Simulation summary

## tetragonal GaAgMg2Se4 [I-42m]
GGA-PBEsol results
unit cell volume (16 atoms): 403.2 Å³

## cubic perovskite MgCsF3
GGA-PBEsol results
cell volume (5 atoms): 73.03 Å³
volume per atom: 14.61 Å³